r2SCAN+rVV10 gives monoclinic C9H4MnN2O4 (P21/c) a formation energy relative to the convex hull of 172 meV atom⁻¹, an E_coh of 5.66 eV atom⁻¹ and a D_calc of 2.17 g cm⁻³.